Cu3MnSe4 in I-42m was studied in DFT (r2SCAN), where its density equals 5.54 g/cm³.